Simulation summary

- In3Zr2Sc (Cmmm, No. 65): DFT (PBEsol) conventional cell volume 255.7 Å³, number of atoms in the cell 12
- NdRh2P2 (P4/nmm): DFT (r2SCAN) conventional cell volume (10 atoms) 164.9 Å³
- stishovite (silica) (P4_2/mnm, No. 136): SevenNet-l3i5+D3(BJ) (machine-learned potential) conventional cell volume (6 atoms) 47.42 Å³, volume per atom 7.903 Å³
- Y2Si3O3N4 (P2_1, No. 4): DFT (r2SCAN) conventional cell volume 283.9 Å³, number of formula units Z 2